Computed values

monoclinic Hg5CdS3Se3 (Cm, #8) / DFT (PBEsol) / cell volume (Z = 2): 650.5 Å³